Within PBEsol, rock-salt lithium hydride is found to have a conventional cell volume (Z = 4) of 63.07 Å³.